Q: What does r2SCAN+rVV10 give for monoclinic Al2SeS2 in C2/m (at 600 kelvin)?
A: The size of cubic forces relative to harmonic forces in per cent for classical thermal motion is 24, the percentage share of four-phonon interactions in the scattering of heat-conducting phonons is 26 and the percentage contribution of tunneling to thermal conductivity is 15.

Task: estimate the r2SCAN+rVV10 with HSE06 band edges result for a substitutional Li impurity at the Ca site (LiCa) in monoclinic Ca2Sb2S5 in P21/c (4e site, x = 0.11, y = 0.22, z = 0.31, in the growth limit that most favours the defect).
Answer: defect formation enthalpy with the Fermi energy at midgap -0.11 eV

Task: estimate the r2SCAN with spin–orbit coupling result for monoclinic BaAg2SiF8 in P2/m.
Answer: valence-band spin-splitting energy 0.00 meV, k-linear spin-splitting coefficient of the valence band 0.00 eV Å, energy separation of the spin-split conduction bands 0.00 meV and conduction-band spin-splitting coefficient α 0.00 eV Å

Q: What does r2SCAN+U give for monoclinic RbLiCu2(SO4)2(OH)·H2O in Cm?
A: The number of electrons in occupied 3p states per S atom is 1.2, the DOS-weighted average of E − E_VBM over occupied S 3p states is -8.15 eV, the number of electrons in occupied 2p states per O atom is 5.0 and the DOS-weighted average of E − E_VBM over occupied O 2p states is -5.24 eV.

Q: What does r2SCAN+U give for orthorhombic SrCuNi2F8 in Cmmm?
A: The band gap pressure coefficient is -33.3 meV/GPa, the calculated derivative of the band gap with respect to ln V is 2.80 eV, the calculated volume deformation potential of the minimum direct band gap is 2.80 eV, the normalized volume derivative of the magnetic moment, (V/M)(dM/dV) is 0.06 and the bulk modulus B is 84.2 GPa.

Task: estimate the r2SCAN+U result for monoclinic MgCoO2 in P21/m.
Answer: √⟨u²⟩ per Cartesian component for Mg at 0 K 0.048 angstrom, √⟨u²⟩ per Cartesian component for Co at 0 K 0.039 angstrom and √⟨u²⟩ per Cartesian component for O at 0 K 0.053 angstrom

Q: What does HSE give for a N-on-Zn antisite defect (NZn) in wurtzite-derived ZnSiN2?
A: The transition level ε(+2/+1) measured from the VBM is 0.70 eV, the transition level ε(+2/+1) measured down from the CBM is 4.13 eV, the transition level ε(+1/0) measured from the VBM is 1.90 eV, the donor ionization energy (+1/0) is 2.93 eV, the acceptor ionization energy (0/−1) is 2.37 eV and the transition level ε(0/−1) measured down from the CBM is 2.46 eV.

Q: What does GGA-PBEsol give for rhombohedral KRbCdSnCl6 in R3?
A: The volume is 29.2 A^3/atom.